With SevenNet-0 (machine-learned potential), we obtain for Pb7S3SeTe3 (R3m) a volume of the conventional unit cell (hexagonal axes, Z = 3) of 1299 Å³.

Calculations on CdO<sub>2</sub>Sn (P4/nmm) with rev-vdW-DF2 yield a volume of the conventional unit cell of 131.5 Å³ and a number of formula units Z of 2.

Calculations on BaCu<sub>3</sub>Pd<sub>2</sub> (P6/mmm) with DFT-r2SCAN yield a volume of the conventional unit cell of 106.0 Å³ and a number of formula units Z of 1.

With DFT-r2SCAN, we obtain for LuSiV (P-62m) a volume of the conventional unit cell of 165.2 Å³ and a number of atoms in the cell of 9.